First-principles data

- RbKPt2O4 [Amm2]: r2SCAN energy above hull 33 meV/atom, cohesive energy 4.09 eV/atom, density 5.80 g/cm³, formation energy with spin-orbit coupling -1.057 eV/atom
- Cs2PuO3 [Cmc21]: r2SCAN+U energy above hull 0.0 meV/atom, density 6.45 g/cm³
- GdBiO2I2 [P4mm]: r2SCAN+rVV10 energy above hull 12 meV/atom, cohesive energy 4.61 eV/atom, density 7.43 g/cm³, formation energy with spin-orbit coupling -1.958 eV/atom
- Ba2CeNpO6 [Fm-3m]: r2SCAN+U energy above hull 45 meV/atom, density 7.08 g/cm³
- BaAcBS4 [P21/m]: r2SCAN energy above hull 9 meV/atom, cohesive energy 5.22 eV/atom, density 4.92 g/cm³, formation energy with spin-orbit coupling -1.850 eV/atom
- CoPO4 (cobalt(III) phosphate) [Pca21]: r2SCAN+U energy above hull 69 meV/atom, density 2.85 g/cm³
- NbTcS4 [Pm]: r2SCAN+rVV10 energy above hull 0.0 meV/atom, cohesive energy 5.34 eV/atom, density 4.82 g/cm³
- K3Na3CuBr8 [C2/m]: r2SCAN+U+rVV10 energy above hull 45 meV/atom, density 3.22 g/cm³
- PaTi2O6 [P-31m]: r2SCAN energy above hull 14 meV/atom, cohesive energy 7.14 eV/atom, density 6.49 g/cm³, formation energy with spin-orbit coupling -3.513 eV/atom
- RaU2O7 [I41/amd]: r2SCAN energy above hull 0.0 meV/atom, cohesive energy 6.59 eV/atom, density 8.59 g/cm³, formation energy with spin-orbit coupling -3.398 eV/atom
- WMoSe3S [P-6m2]: r2SCAN+rVV10 energy above hull 11 meV/atom, cohesive energy 5.01 eV/atom, density 7.60 g/cm³, formation energy with spin-orbit coupling -0.736 eV/atom
- Ra2HgF6 [Immm]: r2SCAN energy above hull 51 meV/atom, cohesive energy 4.16 eV/atom, density 7.44 g/cm³, formation energy with spin-orbit coupling -3.192 eV/atom